Computed values

When NbWMo2 (P2/m) is calculated with revTPSS, the cell volume V is 64.19 Å³ and the number of formula units Z is 1.

When ScBa$_2$N$_4$ (I4/mmm) is calculated with GGA-PBEsol, the cell volume V is 241.6 Å³ and the number of atoms in the cell is 14.

We ran PBE+D3 on ordered InGa₀.₅Al₀.₅Se₃ (P6̄m2) and found that its cell volume V is 250.9 Å³ and its number of atoms in the cell is 10.

We ran r²SCAN on AlGe3N5 (P21) and found that its cell volume V (36 atoms) is 438.8 Å³.